Calculated properties

When FeInGaO4 in R3m is calculated with DFT-r2SCAN (remark: not the ground state), the total spin moment is 4.18 μB per formula unit.
When YInCl4 in P2/c is calculated with r²SCAN+rVV10, the net magnetic moment is 0.00 μB/formula unit.
When Si2BP in I-42d is calculated with r²SCAN+rVV10, the net magnetic moment is 0.00 μB per formula unit.
We ran DFT-PBEsol on ScHfNb4 in P-3m1 and found that its total magnetic moment is 0.00 μB per formula unit.